DFT results

Task: estimate the r2SCAN+rVV10 result for S5SbY5 (space group #12).
Answer: states at Fermi level with spin-orbit coupling 0.28 per eV per atom

Task: estimate the Boltzmann equation in the hybrid HSE06 result for orthorhombic GeN2Zn (space group #33) (temperature: 300).
Answer: mean lattice thermal conductivity at 300 K by the Boltzmann equation in HSE06 64.00 W/(m K), lattice thermal conductivity in its worst direction at 300 K by the Boltzmann equation in HSE06 60.47 W/(m K), ratio of the best direction's lattice thermal conductivity to the worst's at 300 K by the Boltzmann equation in HSE06 1.12, mean width of the phonons, as a share of their frequency, at 300 K by the Boltzmann equation in HSE06 0.71 % and share of the lattice thermal conductivity that is tunnelling between modes at 300 K by the Boltzmann equation in HSE06 0.34 %

Task: estimate the r²SCAN result for L12 TiPd3 (space group Pm-3m).
Answer: shear modulus 93 GPa and Young's modulus 241 GPa

Q: What does r²SCAN give for MnCr2Se3S (space group Cm) (at 300 K)?
A: The frequency below which heat is carried (50%) is 63 cm-1 and the frequency below which heat is carried (90%) is 130 cm-1.

Task: estimate the PBEsol result for Al4Fe6HfMn (space group #12).
Answer: density 7.856 g/cm³, mean distance to the nearest neighbour 2.462 Å, lattice constant a 8.157 Å, lattice constant b 5.762 Å, lattice constant c 6.414 Å and β of the conventional cell 108.5 °

Q: What does SevenNet-0 (machine-learned potential) give for CoPb2 (space group #140) (on the lattice of CoSn2) (remark: without LO-TO splitting)?
A: The highest zone-center phonon is 214 cm⁻¹.

Q: What does HSE06 give for Cl on O's site next to Na on Cu's site in Cu2O (space group Pn-3m)?
A: The net spin moment (charge +1) is 0 μB.

Q: What does r²SCAN give for CoIrMn6 (space group #38)?
A: The states at the Fermi level is 0.45 per eV per atom.